Calculated properties

Calculations on Mn2PdS4 in C2/m, No. 12 with r2SCAN yield an E_above_hull of 67 meV atom⁻¹, a crystal binding energy relative to isolated atoms of 3.92 eV/atom, a DOS at EF of 0.30 per eV per atom, a γ_band of 4.90 mJ/(mol K²) and a mass density of 4.76 g/cm³.
Calculations on Ce2Li3Se6Th in C2/m, No. 12 with r2SCAN yield an E_above_hull of 38 meV atom⁻¹, a crystal binding energy relative to isolated atoms of 4.66 eV/atom, a DOS at EF of 0.62 per eV per atom, a γ_band of 17.5 mJ/(mol K²), a mass density of 5.55 g/cm³ and a formation energy E_f calculated with spin–orbit coupling (SOC) of -1.843 eV/atom.
Calculations on Co2Sc5Zn in I4/mcm, No. 140 with r2SCAN yield an E_above_hull of 74 meV atom⁻¹, a crystal binding energy relative to isolated atoms of 4.07 eV/atom, a DOS at EF of 0.67 per eV per atom, a γ_band of 12.64 mJ/(mol K²) and a mass density of 4.52 g/cm³.
Calculations on CrNi2Pt9 in P4/mmm with r2SCAN yield an E_above_hull of 11 meV atom⁻¹, a crystal binding energy relative to isolated atoms of 5.50 eV/atom, a DOS at EF of 1.27 per eV per atom, a γ_band of 36.0 mJ/(mol K²), a mass density of 18.43 g/cm³ and a formation energy E_f calculated with spin–orbit coupling (SOC) of -0.160 eV/atom.
Calculations on AgFePt2 in P4/mmm, No. 123 with r2SCAN yield an E_above_hull of 11 meV atom⁻¹, a crystal binding energy relative to isolated atoms of 4.95 eV/atom, a DOS at EF of 0.37 per eV per atom, a γ_band of 3.52 mJ/(mol K²), a mass density of 15.22 g/cm³ and a formation energy E_f calculated with spin–orbit coupling (SOC) of -0.203 eV/atom.
With r2SCAN, we obtain for BaCu5P2Pd in P4/mmm, No. 123 an E_above_hull of 37 meV atom⁻¹, a crystal binding energy relative to isolated atoms of 4.00 eV/atom, a DOS at EF of 0.36 per eV per atom, a γ_band of 7.74 mJ/(mol K²) and a mass density of 6.94 g/cm³.
Calculations on AgH2LiPd2 in Cmmm, No. 65 with r2SCAN yield an E_above_hull of 42 meV atom⁻¹, a crystal binding energy relative to isolated atoms of 3.13 eV/atom, a DOS at EF of 0.15 per eV per atom, a γ_band of 2.10 mJ/(mol K²) and a mass density of 8.29 g/cm³.
With r2SCAN, we obtain for Rh2Zn11 in I-43m an E_above_hull of 0.0 meV atom⁻¹, a crystal binding energy relative to isolated atoms of 2.36 eV/atom, a DOS at EF of 0.28 per eV per atom, a γ_band of 8.6 mJ/(mol K²) and a mass density of 8.47 g/cm³.
Calculations on GaRh3Zn2 in P4/mmm, No. 123 with r2SCAN yield an E_above_hull of 12 meV atom⁻¹, a crystal binding energy relative to isolated atoms of 4.28 eV/atom, a DOS at EF of 0.33 per eV per atom, a γ_band of 4.74 mJ/(mol K²) and a mass density of 10.57 g/cm³.
With r2SCAN, we obtain for As2MgPd8 in Cm, No. 8 an E_above_hull of 58 meV atom⁻¹, a crystal binding energy relative to isolated atoms of 4.07 eV/atom, a DOS at EF of 0.38 per eV per atom, a γ_band of 9.8 mJ/(mol K²) and a mass density of 9.95 g/cm³.
Calculations on Hf2V3Ga4 in P21/c with r2SCAN yield an E_above_hull of 0.0 meV atom⁻¹, a crystal binding energy relative to isolated atoms of 4.68 eV/atom, a DOS at EF of 0.30 per eV per atom, a γ_band of 6.48 mJ/(mol K²), a mass density of 9.00 g/cm³ and a formation energy E_f calculated with spin–orbit coupling (SOC) of -0.449 eV/atom.
With r2SCAN, we obtain for As2AuSm in Pnma, No. 62 (remark: 4f levels left out) an E_above_hull of 56 meV atom⁻¹, a DOS at EF of 0.11 per eV per atom, a γ_band of 1.04 mJ/(mol K²), a mass density of 9.66 g/cm³ and a formation energy E_f calculated with spin–orbit coupling (SOC) of -0.864 eV/atom.
Calculations on Ba2Mg5Ag4 in Fmmm with r2SCAN yield an E_above_hull of 50 meV atom⁻¹, a crystal binding energy relative to isolated atoms of 2.35 eV/atom, a DOS at EF of 0.43 per eV per atom, a γ_band of 11.1 mJ/(mol K²) and a mass density of 4.69 g/cm³.
Calculations on Ge3La2Mn in Pmm2, No. 25 with r2SCAN yield an E_above_hull of 68 meV atom⁻¹, a crystal binding energy relative to isolated atoms of 4.51 eV/atom, a DOS at EF of 0.48 per eV per atom, a γ_band of 6.78 mJ/(mol K²) and a mass density of 6.42 g/cm³.
With r2SCAN, we obtain for Ni2SbSnSr in P4/nmm, No. 129 an E_above_hull of 46 meV atom⁻¹, a crystal binding energy relative to isolated atoms of 3.91 eV/atom, a DOS at EF of 0.53 per eV per atom, a γ_band of 6.20 mJ/(mol K²), a mass density of 7.23 g/cm³ and a formation energy E_f calculated with spin–orbit coupling (SOC) of -0.530 eV/atom.
Calculations on CuGa3Zr2 in Cm, No. 8 with r2SCAN yield an E_above_hull of 0.0 meV atom⁻¹, a crystal binding energy relative to isolated atoms of 4.56 eV/atom, a DOS at EF of 0.33 per eV per atom, a γ_band of 4.68 mJ/(mol K²) and a mass density of 7.49 g/cm³.